DFT results

At the DFT (r2SCAN) level, Cd1 Ge1 O4 Zn1 (space group I212121) shows a unit cell volume (Z = 4) of 366.5 Å³ and a volume per atom of 13.09 Å³. At the r2SCAN+rVV10 level, Ca1 O1 shows a unit cell volume (Z = 4) of 109.2 Å³. At the DFT (r2SCAN) level, Al2 Lu2 O7 Sr1 (space group Ima2) shows a unit cell volume of 1356 Å³, a number of atoms in the cell of 96 and a volume per atom of 14.12 Å³. According to MACE-MPA-0 (machine-learned potential), P1 Rh1 Ti1 (space group P-62m) has a unit cell volume of 124.2 Å³ and a number of formula units Z of 3. According to hybrid DFT (HSE06), Ba2BeP2 (space group Ibam) has a unit cell volume of 533.0 Å³ and a number of atoms in the cell of 20. According to DFT (r2SCAN), CaZnO2 (space group R-3m) has a unit cell volume (hexagonal axes, Z = 3) of 190.8 Å³. According to rSCAN, InYScAl (space group F-43m) has a unit cell volume (16 atoms) of 366.1 Å³. At the hybrid DFT (HSE06) level, Ca2 Mg1 Sr1 (space group Cmmm) shows a unit cell volume (Z = 2) of 328.8 Å³. At the PET-OMat-S (machine-learned potential) level, Bi1 Ca1 In2 (space group C2/m) shows a unit cell volume of 232.1 Å³, a number of atoms in the cell of 8 and a volume per atom of 29.01 Å³. At the DFT (PBEsol) level, CuPt-ordered InGaAs2 (space group R3m) shows a unit cell volume (hexagonal axes) of 305.4 Å³, a number of formula units Z of 3 and a volume per atom of 25.45 Å³. At the vdW-DF2 level, C15 YRh2 shows a unit cell volume (Z = 8) of 462.7 Å³. At the DFT (PBEsol) level, TiCuSiP (space group P4/nmm) shows a unit cell volume (8 atoms) of 106.1 Å³.